Na8Ta2WSe12(1 0 -1) surface (Cc, monoclinic) by r2SCAN+rVV10 => surface energy per unit area 0.34 J/m^2
Ca0.108Ba0.892O (Fm-3m, cubic), random alloy by HSE => bandgap calculated with spin–orbit coupling (SOC) 3.42 eV, calculated Eg bowing factor 1.32 eV
Ca2Ni3IrGe4 (P-4m2, tetragonal) by r²SCAN => formation energy from the elements -0.59 eV/atom
Cu3Au8In2 (Cmmm, orthorhombic) by r²SCAN => plasma frequency 6.32 eV, root mean square (RMS) electron velocity on the Fermi surface 9.80 ×10⁵ m/s, ρλ 13.0 ×10⁻¹⁶ Ω m², min. plasma freq. 6.12 eV, largest principal value of ωp 6.65 eV, ρ0λ along the best axis 11.8 ×10⁻¹⁶ Ω m²
Ta4NbB6 (Cmmm) by r²SCAN => optical absorption per unit volume of a small spherical particle in water between 400 and 700 nm 15 μm²/μm³, optical absorption per unit volume of a small spherical particle in water between 700 and 1350 nm 5.1 μm²/μm³
Cs2IrBr6 (Fm-3m, cubic) by r2SCAN+rVV10 => Ir magnetic moment 0.57 μ_B, Br magnetic moment 0.04 μ_B
TiCoPtZn (F-43m, cubic) by HSEsol (remark: not the ground state) => magnetic moment per atom 0.25 μB/atom
Mg3ZnIn2 (P4/mmm), (103) surface, ending in Mg over In by r²SCAN => WF 3.84 eV
Na2AuInI6 (R3, rhombohedral) by r2SCAN+rVV10 => average Bader charge of Na 0.86 e, average Bader charge of Au 0.04 e, average Bader charge of In 1.21 e, average Bader charge of I -0.50 e
Ca3InP3 (Pnma, orthorhombic), In_P, 4c site (0.05, 0.25, 0.37), most favorable growth conditions for this defect by r2SCAN with HSE06 band edges => defect formation energy at the valence band maximum (q = +4) 1.83 eV, defect formation energy at the valence band maximum (q = +3) 1.78 eV, defect formation energy at the valence band maximum (q = +2) 1.68 eV, defect formation energy at the valence band maximum (q = +1) 1.73 eV, defect formation energy at the valence band maximum (q = 0) 2.08 eV, defect formation energy at the valence band maximum (q = -1) 2.74 eV
CsBaHgF6 (Imma) by r²SCAN => electron effective mass m* 22.00 m₀
ScPt9Al2 (P4/mmm, tetragonal) by r²SCAN => modulus of rigidity 95.3 GPa, E 252 GPa, Poisson's ratio (μ) 0.32, calculated density 17 g/cm³, bulk modulus under hydrostatic loading 238 GPa, A^U 0.29
C8H4CuN2O4 (Pnma) by r2SCAN+rVV10 => calculated single-layer band gap 0.55 eV, calculated smallest direct gap of the isolated layer 0.56 eV
LaPtGe3 (P2/m), Al substituting for Ge (site 2 of 3), 16.7% Al by r²SCAN => unit-cell parameter a 4.303 Å, length of lattice vector b 4.302 Å, unit-cell parameter c 11.57 Å, mean dopant-site bond length (CN = 5) 2.663 Å, relative variation of the volume per atom 0.202 %
monoclinic WO3 (P21/c), Ga substituting for W (site 1 of 2), 1 in 8 by r2SCAN0 (remark: doubtful) => calculated largest spacing between adjacent energy levels near the Fermi level 2.784 eV [measured: undoped WO3 (monoclinic, P21/c): band gap = 2.8 eV]
K3Y2US6 (C2/m, monoclinic) by r2SCAN+rVV10 shifted to the HSE06 gap => calculated absorption onset energy minus bandgap 0.05 eV, optical absorption coefficient for vertical transitions at a wavelength of 589 nm 2.5 per μm, maximum theoretical PV efficiency for a 0.5-micrometer-thick absorber (direct absorption only) 28.1 %
Sc4PtGaO (Cmcm, orthorhombic) by r²SCAN => perceptual lightness L* 75, CIE a* -3, b* 7, colour coordinate C* (CIELAB) 7
InGaSb2(100) [P-4m2] [zincblende (110)] with a NdCd(110) [Pm-3m] overlayer by r2SCAN+rVV10 with HSE06 band edges (remark: this method failed a lab check: a barrier's change between two metals on one substrate; 4f levels left out) => electron Schottky barrier -0.11 eV, hole Schottky barrier 0.22 eV
La6YS8 (I4/mmm, tetragonal), neutral V_La, 30-atom supercell, elemental reference states by r2SCAN+D3(BJ)-ATM (remark: doubtful) => defect formation energy 2.90 eV
rubidium tetrafluoroberyllate (Pnma, orthorhombic) by r²SCAN => modulus of rigidity 16.9 GPa, E 43.2 GPa, Poisson's ratio (μ) 0.28, calculated density 3.73 g/cm³, bulk modulus under hydrostatic loading 32.4 GPa, A^U 0.05
ordered Zr0.5Ti0.5Al (P4/mmm, tetragonal) by r²SCAN => main component Vzz of the EFG tensor at Zr 1.45 ×10²¹ V/m², electric field gradient asymmetry η at the zirconium nucleus 0.75, absolute value of the nuclear quadrupole coupling constant of zirconium 6.19 MHz, highest zero-field quadrupole resonance frequency of the Zr nuclei 1.71 MHz, main component Vzz of the EFG tensor at Ti 1.81 ×10²¹ V/m², electric field gradient asymmetry η at the titanium nucleus 0.47
Cs3Cr2Br9 (P63/mmc, hexagonal) by r2SCAN+U+rVV10 => root-mean-square displacement of cesium along the c axis at 298 K 0.168 Å, u_rms of Cs perpendicular to c at 298 K 0.157 Å, root-mean-square displacement of chromium along the c axis at 298 K 0.129 Å, u_rms of Cr perpendicular to c at 298 K 0.123 Å, root-mean-square displacement of bromine along the c axis at 298 K 0.151 Å, u_rms of Br perpendicular to c at 298 K 0.146 Å
V2Ni9Sb (P4/mmm, tetragonal) by r²SCAN => highest spin moment in any atom-centred sphere 0.58 μ_B
C14H20N6O8S2Zn (P-1) by r2SCAN+rVV10 => DOS effective mass md* of the conduction band 7.7 m₀, effective density of states for electrons at room temperature 5.4e+20 cm^-3, spacing of the two lowest CBs 0.00 eV, mh* 6.5 m₀, m*_DOS,h 6.3 m₀, NV (300 K) 4e+20 cm^-3